Simulation summary

## Hf2CoGe in Amm2
DFT (r2SCAN) results
Ge NQCC (absolute value): 1.98 MHz
highest-frequency Ge NQR line: 0.328 MHz

## K3InV2O8 in P-3m1
DFT (r2SCAN) results
V NQCC (absolute value): 3.89 MHz
highest-frequency V NQR line: 0.833 MHz

## CaNb(PO4)2 in C2/m
DFT (r2SCAN) results
Nb NQCC (absolute value): 78.1 MHz
highest-frequency Nb NQR line: 12.8 MHz
principal EFG component V_zz at the P site: -3.55 ×10²¹ V/m²
P quadrupolar asymmetry parameter η_Q: 0.53

## CsNiFe2Cl8 in C2/m
r2SCAN+U+rVV10 results
Ni NQCC (absolute value): 6.19 MHz
highest-frequency Ni NQR line: 3.12 MHz
principal EFG component V_zz at the Fe site: 10.6 ×10²¹ V/m²
Fe quadrupolar asymmetry parameter η_Q: 0.39